DFT results

When Ge3Si [P-4m2] is calculated with PET-OMAD-S (machine-learned potential), the cell volume V is 175.8 Å³ and the number of atoms in the cell is 8.